Ti2Ta2NbC5 (No. 160)
functional: r2SCAN
magnetic moment per formula unit: 0.00 μB

half-Heusler titanium cobalt antimonide (No. 216)
functional: OFR2
magnetic moment per formula unit: 0.00 μB

PbRu2ZrO6 (No. 123)
functional: LDA
magnetic moment per formula unit: 0.01 μB

ZnCo(SeO3)2 (No. 14)
functional: r²SCAN+U
magnetic moment per formula unit: 0.00 μB

FrFe(SO4)2 (No. 147)
functional: r²SCAN+U
magnetic moment per formula unit: 0.00 μB

LiBaPt3Ga (Amm2)
functional: r2SCAN
magnetic moment per formula unit: 0.00 μB

CrFe2B3 (No. 38)
functional: WC
remark: another spin order may be lower
magnetic moment per formula unit: 3.72 μB

EuPd2 (Fd-3m)
functional: r2SCAN
magnetic moment per formula unit: 7.06 μB

Li3Cr2Zn3 (No. 99)
functional: PBE
remark: another spin order may be lower
magnetic moment per formula unit: 7.58 μB

Li3AlF6 (R3)
functional: HSE06
magnetic moment per formula unit: 0.00 μB

Rh3Bi2Se2 (C2/m)
functional: r2SCAN
magnetic moment per formula unit: 0.00 μB

HfTiRe (I4mm)
functional: r2SCAN
magnetic moment per formula unit: 1.17 μB

silicon(IV) sulfide (No. 43)
functional: r²SCAN+rVV10
magnetic moment per formula unit: 0.00 μB

Fe2Co3Al (P4/mmm)
functional: PBE
magnetic moment per formula unit: 9.62 μB

GeNbO (No. 38)
functional: r2SCAN
remark: the magnetic order is undecided
magnetic moment per formula unit: 0.02 μB

D019 Mn3Ga (P63/mmc)
functional: r2SCAN
magnetic moment per formula unit: 10.64 μB